1. In5Sb (Cmmm): r2SCAN+rVV10 conventional cell volume 325.7 Å³, number of formula units Z 2, volume per atom 27.14 Å³
2. RbCrICl2 (P42/mcm): r2SCAN+U conventional cell volume (20 atoms) 621.6 Å³
3. ScTiP (P4/nmm): PBEsol conventional cell volume 96.77 Å³, number of atoms in the cell 6
4. CaPdCuP2 (I-4m2): LDA conventional cell volume 152.9 Å³, number of atoms in the cell 10, volume per atom 15.29 Å³
5. Pr2NiTiO6 (Fm-3m): PBEsol conventional cell volume 450.2 Å³, number of atoms in the cell 40
6. CsRbTe (F-43m): LDA conventional cell volume (12 atoms) 605.1 Å³
7. YFeF6 (C2/m): SevenNet-0 (machine-learned potential) conventional cell volume (Z = 2) 233.1 Å³
8. ordered inverse spinel dizinc stannate (P4122): r2SCAN conventional cell volume (Z = 4) 324.8 Å³
9. ScHfCo2 (Fm-3m): r2SCAN conventional cell volume 249.6 Å³, number of atoms in the cell 16, volume per atom 15.60 Å³
10. magnesium orthotellurate (R3): r2SCAN conventional cell volume (hexagonal axes, 30 atoms) 317.4 Å³, volume per atom 10.58 Å³
11. NpNi2Si2 (I4/mmm): PET-OMat-S (machine-learned potential) conventional cell volume 148.8 Å³, number of atoms in the cell 10
12. CsSbS2 (P21/c): PBE+D3 conventional cell volume (16 atoms) 514.2 Å³
13. Pd3In4 (R-3m): r2SCAN conventional cell volume (hexagonal axes, 21 atoms) 444.3 Å³, volume per atom 21.16 Å³
14. SnMoO4 (I41md): PBEsol conventional cell volume 282.6 Å³, number of atoms in the cell 24
15. InGa5N6 (Cm): GFN1-xTB (tight binding) conventional cell volume 326.1 Å³, number of atoms in the cell 24, volume per atom 13.59 Å³
16. Cs4USe4 (I-42m): r2SCAN+rVV10 conventional cell volume 787.7 Å³, number of atoms in the cell 18